DFT results

Task: estimate the r2SCAN result for Y4ZnSi3 (Pmm2).
Answer: magnetic moment 0.93 μB/formula unit

Q: What does r2SCAN give for intermetallic Na3Sn (Fm-3m, no. 225)?
A: The net magnetic moment is 0.00 μB per formula unit.

Task: estimate the AM05+SOC result for UCu2Si2 (I4/mmm).
Answer: net magnetic moment per formula unit 0.00 μB

Task: estimate the PBEsol result for intermetallic Mn2Au4Pd3 (C2/m, no. 12) (remark: not the ground state).
Answer: net moment 8.55 μB/formula unit

Q: What does r2SCAN give for intermetallic MgIn2Ga (Cmce, no. 64)?
A: The magnetic moment per formula unit is 0.00 μB.

Q: What does r2SCAN+rVV10 give for In3S2Se3Ti (P3, no. 143)?
A: The magnetic moment per formula unit is 0.00 μB.

Task: estimate the r2SCAN result for intermetallic Fe3NiRh12 (P4/mmm, no. 123).
Answer: net magnetic moment 6.89 μB/formula unit

Q: What does BEEF-vdW give for intermetallic TiFe2Al (P4/mmm, no. 123) (remark: other calculations of this phase find no net moment)?
A: The net magnetic moment is 0.69 μB per formula unit.

Task: estimate the r2SCAN result for MgNdPtGe2 (magnesium neodymium platinum germanide) (I-4m2, no. 119) (remark: another spin order may be lower).
Answer: net magnetic moment 3.25 μB/formula unit

Task: estimate the r2SCAN+U result for Yb3VO5 (P4/ncc).
Answer: total magnetic moment per formula unit 1.00 μB

Task: estimate the r2SCAN result for intermetallic Co8Sn (R-3, no. 148).
Answer: total spin moment per formula unit 15.02 μB

Task: estimate the PBE result for HfVO4 (I41md).
Answer: net magnetic moment 1.00 μB/formula unit

Task: estimate the HSE06 result for MgZrN2 (R-3m).
Answer: total magnetic moment per formula unit 0.00 μB

Task: estimate the PBE result for LaBi2FeO6 (lanthanum bismuth iron oxide) (R3, no. 146) (remark: another spin order may be lower).
Answer: total magnetic moment per formula unit 5.0 μB

Task: estimate the r2SCAN result for intermetallic Sc5Co2 (C2/c, no. 15).
Answer: net magnetic moment 0.00 μB per formula unit

Task: estimate the r2SCAN+U result for CdMn2O4 (I41/amd).
Answer: net magnetic moment 0.00 μB per formula unit

Q: What does r2SCAN give for Ni2InO4 (nickel indium oxide) (Fd-3m, no. 227)?
A: The net magnetic moment per formula unit is 3.00 μB.

Q: What does r2SCAN+rVV10 give for KAlAs2 (Fmmm)?
A: The net moment per formula unit is 0.00 μB.

Task: estimate the r2SCAN result for Sr2RhC2 (strontium rhodium carbide) (P-3m1, no. 164) (remark: the magnetic order is undecided).
Answer: magnetic moment per formula unit 0.1 μB

Task: estimate the PBE result for intermetallic W2CoNi (P4/mmm, no. 123) (remark: not the ground state).
Answer: net magnetic moment per formula unit 1.07 μB

Task: estimate the r2SCAN result for intermetallic Zr3Au2Zn (P4/mmm, no. 123).
Answer: net moment 0.00 μB/formula unit

Task: estimate the r2SCAN result for Ni8Ge (nickel germanide) (I4/mmm, no. 139).
Answer: total magnetic moment 4.16 μB per formula unit

Task: estimate the PBE result for VMo4Si3 (I4/mcm).
Answer: magnetic moment 0.00 μB/formula unit

Q: What does r2SCAN give for pyrargyrite (Ag3SbS3) (R3c)?
A: The magnetic moment is 0.00 μB/formula unit.